Simulation summary

Ba2LiAuAs2 (space group P-6m2), -2% biaxial strain parallel to (10-10) by PET-OMat-S (machine-learned potential) -> lowest optical phonon frequency at Γ (imaginary shown as negative) 59.46 cm⁻¹
InAl5SbAs5 (space group Pmm2) by SevenNet-l3i5+D3(BJ) (machine-learned potential) -> lowest optical phonon frequency at Γ (imaginary shown as negative) 39.41 cm⁻¹
Mg2SnPbS2Se2 (space group Cm), uniaxial [001] strain of +1% by r²SCAN -> lowest optical phonon frequency at Γ (imaginary shown as negative) 38.97 cm⁻¹, orientationally averaged electronic relative permittivity ε_r,∞ 8.938, mean long-wavelength refractive index 2.990
NaCaLaBr6 (space group P3) by r²SCAN -> lowest optical phonon frequency at Γ (imaginary shown as negative) 50.07 cm⁻¹
Cd2SiGeP3Sb (space group P1) by PET-MAD-S 1.6+D3(BJ) (machine-learned potential) -> lowest optical phonon frequency at Γ (imaginary shown as negative) 52.99 cm⁻¹
PtSnSb (space group Pmn21) by GGA-PBEsol -> lowest optical phonon frequency at Γ (imaginary shown as negative) 73.04 cm⁻¹, λ_ep 0.390, electronic mean free path at T = 300 K 9.936 nm
Dy3Ag3Si2Ge (space group P-62m) by PET-OMat-S (machine-learned potential) -> lowest optical phonon frequency at Γ (imaginary shown as negative) 81.95 cm⁻¹
CZSiS (space group Pmn21), uniaxial [001] strain of +2.25% by r²SCAN -> lowest optical phonon frequency at Γ (imaginary shown as negative) 67.63 cm⁻¹, orientationally averaged electronic relative permittivity ε_r,∞ 6.716, mean long-wavelength refractive index 2.592
Sr2CuInO3Se (space group P4/nmm) by MACE-MPA-0 (machine-learned potential) -> lowest optical phonon frequency at Γ (imaginary shown as negative) -80.00 cm⁻¹
NiAs-type magnesium telluride, +1.5% biaxial strain parallel to (11-20) by GGA-PBEsol -> lowest optical phonon frequency at Γ (imaginary shown as negative) 88.96 cm⁻¹, orientationally averaged electronic relative permittivity ε_r,∞ 9.089, mean long-wavelength refractive index 3.015
MgGa2GeN4 (space group I-42m) by r²SCAN -> lowest optical phonon frequency at Γ (imaginary shown as negative) 208.1 cm⁻¹
W8NbMo (space group P-1), -3% biaxial strain in the (001) plane by PET-OMAD-S (machine-learned potential) -> lowest optical phonon frequency at Γ (imaginary shown as negative) 135.3 cm⁻¹
KLiZnTe2 (space group I-4m2) by SOGGA -> lowest optical phonon frequency at Γ (imaginary shown as negative) 71.71 cm⁻¹, orientationally averaged electronic relative permittivity ε_r,∞ 6.488, mean long-wavelength refractive index 2.547
CaSc2Rh3 (space group P4/mmm), using the CaSc2Pt3 cell parameters by HSE12s -> lowest optical phonon frequency at Γ (imaginary shown as negative) 69.18 cm⁻¹
SrNi (space group P63/mmc), on the lattice of BaNi by r²SCAN -> lowest optical phonon frequency at Γ (imaginary shown as negative) 54.15 cm⁻¹
Ru2NiAl3 (space group P-3m1), at 7.5 GPa by optB88-vdW -> lowest optical phonon frequency at Γ (imaginary shown as negative) 189.7 cm⁻¹
Na2HgS2 (space group I4/mmm) by r²SCAN -> lowest optical phonon frequency at Γ (imaginary shown as negative) 21.54 cm⁻¹, orientationally averaged electronic relative permittivity ε_r,∞ 3.721, mean long-wavelength refractive index 1.929, birefringence n_∥ − n_⊥ relative to the optic axis 0.472
ScSbFe2O6 (space group R3), using the ScSbNi2O6 cell parameters by r²SCAN -> lowest optical phonon frequency at Γ (imaginary shown as negative) -876.3 cm⁻¹
HfAuAgZn (space group F-43m), on the lattice of HfAuCuZn by GGA-PBEsol -> lowest optical phonon frequency at Γ (imaginary shown as negative) 122.8 cm⁻¹
wurtzite beryllium telluride, at 2 GPa by PET-OMat-S (machine-learned potential) -> lowest optical phonon frequency at Γ (imaginary shown as negative) 62.26 cm⁻¹, average lattice thermal conductivity at 300 K 68.64 W m-1 K-1, 300 K lattice thermal conductivity (LTC) transverse to the c axis 70.22 W m-1 K-1, κ_L along the c axis at 300 K 65.48 W m-1 K-1, mean phonon thermal conductivity κ_ph at 300 K, excluding phonon-isotope scattering 124.8 W m-1 K-1
TiMoWAl (space group P4mm) by GGA-PBEsol -> lowest optical phonon frequency at Γ (imaginary shown as negative) 177.3 cm⁻¹, 300 K lattice-scattering resistivity in the basal plane 21.77 μΩ cm, phonon contribution to the c-axis resistivity at 300 K 53.17 μΩ cm, λ_ep 0.228, electronic mean free path at T = 300 K 6.665 nm
Ti4N3 (space group Cmmm), -1.5% uniaxial strain along [010] by GGA-PBEsol -> lowest optical phonon frequency at Γ (imaginary shown as negative) 227.9 cm⁻¹
ordered Hf0.75Zr0.25S2 (space group C2/m) by r²SCAN -> lowest optical phonon frequency at Γ (imaginary shown as negative) 55.19 cm⁻¹, average lattice thermal conductivity at 300 K 3.643 W m-1 K-1, mean phonon thermal conductivity κ_ph at 300 K, excluding phonon-isotope scattering 3.657 W m-1 K-1
RbBrF2 (space group R-3m), -2.25% (0001) biaxial strain, out-of-plane dimension fixed by GGA-PBEsol -> lowest optical phonon frequency at Γ (imaginary shown as negative) 71.73 cm⁻¹, orientationally averaged electronic relative permittivity ε_r,∞ 2.230, mean long-wavelength refractive index 1.493, birefringence n_∥ − n_⊥ relative to the optic axis 0.203